Calculated properties

crystal, symmetry, method, remark, result
Cu2HgSnS4, I-42m, r2SCAN, -, unit-cell volume 341.3 Å³; number of formula units Z 2
La21Mn8Sn7C12, Fm-3m, r2SCAN, -, unit-cell volume 4612 Å³; number of formula units Z 4
In6TeS12, R-3, r2SCAN, doubtful: it relaxed to a cell whose proportions differ from the given one's by over 8%, unit-cell volume (hexagonal axes) 1413 Å³; number of formula units Z 3
Ir2CuZn, P4mm, HSE06, -, unit-cell volume (Z = 1) 54.27 Å³
MgAl2Se4, R-3m, HSE06+D3, -, "unit-cell volume (hexagonal axes, Z = 3) 481.7 Å³"
Mn2Co4GaSn, R-3m, PBEsol, -, unit-cell volume (hexagonal axes) 288.4 Å³; number of atoms in the cell 24; volume per atom 12.02 Å³
Ta2NbAsO10, Amm2, PET-MAD-S 1.6 (machine-learned potential), -, unit-cell volume 445.3 Å³; number of atoms in the cell 28; volume per atom 15.90 Å³
RaAs2O6, P-31m, PBEsol, -, unit-cell volume (Z = 1) 126.0 Å³; volume per atom 14.00 Å³
YTiSbO6, P312, r2SCAN+rVV10, -, unit-cell volume (9 atoms) 111.5 Å³
BaZnAsF, P4/nmm, r2SCAN+rVV10, -, unit-cell volume (8 atoms) 168.3 Å³
Na3(CN2)(N3), Pm-3m, r2SCAN, -, unit-cell volume 365.9 Å³; number of formula units Z 3
rocksalt NaBr, Fm-3m, HSE06+D3, -, unit-cell volume (8 atoms) 198.2 Å³